Simulation summary

Within DFT-r2SCAN, tetragonal Sr4Fe6PoO12Te in I4mm is found to have a magnetic moment of 0.00 μB per formula unit.

monoclinic TaMnTe4 in P2/m was studied in DFT-HSE06, where its magnetic moment equals 4.18 μB per formula unit.

trigonal Ca2ThS3 in P-3m1 was studied in r²SCAN+rVV10, where its magnetic moment equals 0.00 μB per formula unit.

orthorhombic Y2AlGe3 in Pnma was studied in DFT-r2SCAN, where its magnetic moment equals 0.00 μB per formula unit.

rhombohedral Mg2Ti3GaO8 in R-3m was studied in DFT-r2SCAN (remark: another spin order may be lower), where its magnetic moment equals 3.00 μB per formula unit.

Y3CoAl3Si2 in P-62m was studied in DFT-PBE, where its magnetic moment equals 0.00 μB per formula unit.

monoclinic KNa3Ba4Mg4Ga4Se16 in C2 was studied in DFT-r2SCAN, where its magnetic moment equals 0.00 μB per formula unit.

Within DFT-r2SCAN, tetragonal UMg3Ir4 in P4/mmm is found to have a magnetic moment of 0.54 μB per formula unit.

monoclinic Mg6RhSn10SbO30 in Cm was studied in DFT-HSE06, where its magnetic moment equals 0.00 μB per formula unit.

Within DFT-r2SCAN, tetragonal LaAsO4 (lanthanum orthoarsenate) in I41/a is found to have a magnetic moment of 0.00 μB per formula unit.

SrCaTi2O6 in Cmcm was studied in DFT-r2SCAN, where its magnetic moment equals 0.00 μB per formula unit.

tetragonal Co3Pd2 in I4/mmm was studied in DFT-r2SCAN, where its magnetic moment equals 6.52 μB per formula unit.